DFT results

r2SCAN with HSE06 band edges predicts that largely disordered BeNi on amorphous Al2O3 with 4.5 O/nm² between them (remark: a learned potential made the glass; doubtful) has a Schottky barrier height for holes of 3.604 eV.
TM gives a neutral Pd-site vacancy (V_Pd) (site 5 of 5) in Y-Ti-Pd compound YTi3Pd12 in P4/mmm (supercell size: 32 atoms) a D(E) averaged from about 0.4 eV below to about 0.4 eV above EF of 0.276 states/eV per atom.
r2SCAN+U gives Tm2V2O7 in Fd-3m (remark: 4f levels left out) a distance to the convex hull of 33 meV atom⁻¹, a crystallographic density Dx of 7.55 g/cm^3 and a total magnetization excluding 4f moments of 2 μB per formula unit.
r2SCAN+rVV10 gives Ge1 La6 Sb2 Te3 in C2/m a plasma energy of 3.25 eV, an RMS Fermi velocity of 6.21 ×10⁵ m/s, a ρλ of 29.5 ×10⁻¹⁶ Ω m², a smallest intraband plasma frequency of 3.17 eV, a largest intraband plasma frequency of 3.37 eV and a ρ0λ along the best axis of 27.7 ×10⁻¹⁶ Ω m².
r2SCAN+rVV10 with HSE06 band edges predicts that a cubic SiGe(110)/orthorhombic Sb2Se3(101) heterostructure has a ΔEv (SiGe relative to Sb2Se3) of 0.67 eV and a ΔEc (SiGe relative to Sb2Se3) of 0.34 eV.
r2SCAN+rVV10 gives Na(110)/Ti-terminated Ti2AlN(0001) an interface separation energy of 1.41 J m-2, a work of adhesion (lesser of the work of separation and twice the metal surface energy) of 0.53 J m-2, a contact angle θ of 0 ° and an interfacial separation of 2.85 Å.
r²SCAN predicts that tantalum niobium antimonide (TaNb2Sb) in P42/mmc has an ε′(633 nm) of 6.4 and an ε2 at 633 nm of 26.
r2SCAN+rVV10 gives ScCmCl6 in C2 an electron effective mass along the b axis of 14 m_e, a conduction-band effective mass along the [101] axis of 16 m_e and an electron mass 5° off the [10−1] direction of 24 m_e.
HSE06+D3 predicts that an isolated sheet of cadmium tin iodide (CdSn2I6) in C2/m (2-layer) has a cleavage energy Ecl of 0.12 J m-2.
r²SCAN gives the Sc-Ga-Sn compound ScGaSn in Cmcm a computed band gap Eg of 0.00 eV.
r2SCAN+U gives rubidium indium molybdenum fluoride (Rb2InMoF6) in Fm-3m a max. atomic-sphere spin moment ms of 1.75 μ_B.
r²SCAN predicts that sodium fluoride (Na4F) in R-3m has a magnetic moment of 0.00 μB per atom.
r2SCAN+rVV10 gives potassium lead neptunium telluride (K3Pb2NpTe6) in C2/m an elastic modulus c11 of 49.2 GPa, an elastic modulus c12 of 19.4 GPa, an elastic modulus c13 of 19.5 GPa, an elastic modulus c22 of 49.3 GPa, an elastic modulus c23 of 19.6 GPa and an elastic modulus c33 of 39.5 GPa.
r2SCAN+U predicts that Cr1 F1 Li2 O2 in P-3m1 has an E(VB) − E(VB−1) in the spin channel of the valence-band maximum of 0.05 eV.
r²SCAN predicts that the Ti-W-Ni-Al compound TiWNiAl in F-43m has a lowest ω_opt(Γ) (< 0 if imaginary) of 166.9 1/cm.
r2SCAN+rVV10 gives C13H12Cl2N4OS in P-1 a formation energy from the elements of -0.05 eV atom⁻¹.